Simulation summary

## BaAg2SnTeS3 (P1)
r²SCAN+rVV10 and r²SCAN results
remark: signs depend on the cell's orientation
piezoelectric strain coefficient (d11): -13.2 pC/N
piezoelectric strain coefficient (d12): 7.7 pC/N
piezoelectric strain coefficient (d13): -3.6 pC/N
piezoelectric strain coefficient (d14): 4.7 pC/N
piezoelectric strain coefficient (d15): 10.0 pC/N
piezoelectric strain coefficient (d16): 5.5 pC/N